DFT results

TiO2(B) (C2/m) by DFT (r2SCAN) => electron effective mass along the b axis 1.1 m_0, conduction-band effective mass at 36° from the c axis 3.3 m_0, electron effective mass at 36° from the normal to the bc plane 8.5 m_0 [lab value: TiO2 (anatase, I41/amd): electron mass 1 m_e (smallest effective mass, slightly oxygen-deficient)]
monoclinic TiBr4 by r2SCAN+rVV10 => electron effective mass along the b axis 8.6 m_0, effective mass of electrons at an angle of 5° to the crystallographic a axis 10 m_0, electron effective mass at 5° from the normal to the ab plane 39 m_0
BaCaMgCl6 (P-31c) by r2SCAN+rVV10 => electron effective mass in the ab plane 0.71 m_0, electron m* (∥ c) 0.81 m_0
Rb2Hg3Se4 (Ibam) by r2SCAN+rVV10 => electron m* (∥ c) 0.16 m_0, m_e*[100] 0.25 m_0, electron effective mass along the b axis 0.31 m_0
Fr2CdBr2Cl2 (I4/mmm) by r2SCAN+rVV10 => electron effective mass in the ab plane 0.43 m_0, electron m* (∥ c) 0.53 m_0
Ni5Nb(PO4)6 (R3) by r2SCAN+U => electron effective mass in the ab plane 8.2 m_0
C17H9Cl2NO3Zn (P-1) by r2SCAN+rVV10 => effective mass of electrons at an angle of 3° to the crystallographic a axis 2.3 m_0, electron effective mass at 8° from the normal to the ab plane 11 m_0, electron effective mass m* along a direction tilted 3° from the reciprocal axis b* 39 m_0
KTcBr6Cl (P1) by r2SCAN+rVV10 => conduction-band effective mass at 22° from the c axis 8.1 m_0, electron effective mass m* along a direction tilted 15° from the reciprocal axis b* 15 m_0, m_e* (17° from [11−1]) 31 m_0
C20H24N2O6S2 (P-1) by r2SCAN+rVV10 => electron effective mass m* along a direction tilted 5° from the reciprocal axis b* 2.8 m_0, effective mass of electrons at an angle of 5° to the crystallographic a axis 3.5 m_0, conduction-band effective mass at 5° from the c axis 14 m_0
C4H12N6NiS2 (P21/c) by r2SCAN+rVV10 => electron effective mass at 6° from the normal to the bc plane 2.1 m_0, conduction-band effective mass at 6° from the c axis 3.5 m_0, electron effective mass along the b axis 9.8 m_0
RbAu(SO4)2 (P-1) by DFT (r2SCAN) => effective mass of electrons at an angle of 16° to the crystallographic a axis 9.7 m_0, conduction-band effective mass at 16° from the c axis 25 m_0
BaAgAuF6 (C2) by DFT (r2SCAN) => effective mass of electrons at an angle of 9° to the crystallographic a axis 1.8 m_0, electron effective mass at 9° from the normal to the ab plane 5.9 m_0
RbCuNpSe3 (Cmcm) by r2SCAN+rVV10 => electron m* (∥ c) 2.5 m_0, m_e*[100] 4.8 m_0, electron effective mass along the b axis 48 m_0
Cs3RbH4 (I4/mmm) by r2SCAN+rVV10 => electron effective mass in the ab plane 0.54 m_0, electron m* (∥ c) 0.50 m_0
Sr3CeTh2P6 (C2/m) by r2SCAN+rVV10 => electron effective mass at 6° from the normal to the ab plane 24 m_0, electron effective mass along the b axis 27 m_0, effective mass of electrons at an angle of 6° to the crystallographic a axis 31 m_0
Cs2Rh2NpS6 (C2/m) by r2SCAN+rVV10 => electron effective mass along the b axis 1.7 m_0, m_e* (8° from [10−1]) 2.3 m_0, m_e* (9° from [101]) 5.4 m_0